Simulation summary

## orthorhombic Al2Pt (Cmc2_1)
LDA results
unit-cell volume (Z = 4): 184.2 Å³

## chalcopyrite AgGaSe2 (I-42d)
r2SCAN+rVV10 results
unit-cell volume: 391.5 Å³
number of atoms in the cell: 16
volume per atom: 24.47 Å³